crystal; space group; method; narrowing of HSE06's band gap by spin-orbit coupling [eV]
Sr3Sb2O; P-62m; HSE06 with spin-orbit coupling; 0.20